First-principles data

r2SCAN with HSE06 band edges predicts that N on S's site in Cu2ZnSnS4 [I-42m] (in the growth that favours it most) (remark: further charges may be stable) has a formation energy with Fermi level at valence band top (charge -1) of 3.26 eV.